Al2GaSr2 (C2/m, no. 12) | r²SCAN | resistivity times mean free path along worst axis 67.2 ×10⁻¹⁶ Ω m²
MnCsO4 (Pnma, no. 62) | r²SCAN | electron density of states mass 7.9 m_e | effective density of conduction states at 300 K 5.6e+20 per cm³ | distance to the next conduction band 0.00 eV | hole mass 15 m_e | hole density of states mass 18 m_e | effective density of valence states at 300 K 2e+21 per cm³
ZrGeO4 (Cmmm, no. 65) | r²SCAN | hole mass (harmonic mean over directions) 1.709 m_e
Eu2H3Cl (P-3m1, no. 164) | r²SCAN | mean phonon frequency (Eu) 89 cm-1 | mean phonon frequency (H) 856 cm-1 | mean phonon frequency (Cl) 146 cm-1
Ga4AuAg3Ca2 (P-4m2, no. 115) | r²SCAN | interband ε2 (0.5 eV) 101 | interband ε2 (0.75 eV) 48 | interband ε2 (1 eV) 27 | interband ε2 (1.25 eV) 21 | interband ε2 (1.5 eV) 20 | interband ε2 (2 eV) 11
Ba2NiOsO6 (Fm-3m), (111) surface, ending in BaO3 over Os | r²SCAN | work function 3.45 eV
ReTl2Br6 (P-1, no. 2) | r²SCAN+rVV10 | mean electron mass 2.00 electron masses
ordered Na0.5Li0.5H (R-3m, no. 166) | r²SCAN | mean Bader charge (Na) 0.81 e | mean Bader charge (Li) 0.89 e | mean Bader charge (H) -0.85 e
HfTe3 (10-1) (P21/m)/Bi2Te3 (0001) (R-3m) | r²SCAN+rVV10 | shortest distance across 3.52 Å | interface dipole 0.0550 eV
Nb2BaO6 (Pmma, no. 51), (001)-oriented surface, top layer 2 O, then Nb2O2 | r²SCAN | filled surface states above valence top 0.55 eV | tensile surface stress averaged over directions 2.8 N/m
ZrSSe (Cm, no. 8) | HSE06+D3(BJ) | theoretical band gap 0.88 eV [lab value: ZrSSe (P-3m1): band gap = 1.46 eV (single crystal, n-type, approximate)]
PdCaP2O7 (Imma, no. 74), O self-interstitial | DD-RSH-CAM (remark: further charges may be stable) | transition level above valence band (0/-1) 1.44 eV | transition level below conduction band (0/-1) 3.60 eV
ZrO2 (Pnma, no. 62) | r²SCAN | rms displacement at 298 K (Zr, a) 0.057 Å | rms displacement at 298 K (Zr, b) 0.054 Å | rms displacement at 298 K (Zr, c) 0.056 Å | rms displacement at 298 K (O, a) 0.070 Å | rms displacement at 298 K (O, b) 0.068 Å | rms displacement at 298 K (O, c) 0.068 Å
KScMnCl6 (P312) | HSE | lowest optical phonon at the zone centre (negative if imaginary) 63.43 cm⁻¹
V3WRu2 (P4/mmm), 99Ru Mössbauer spectrum | r²SCAN | isomer shift against Ru metal (Ru) 0.06 mm/s | quadrupole coupling (Ru) -0.20 mm/s | field gradient Vzz (Ru) -2.60 ×10²¹ V/m² | field gradient's asymmetry (Ru) 0.00
Hf2AsSe6 (C2/m, no. 12) | r²SCAN+rVV10 | theoretical layer band gap 0.00 eV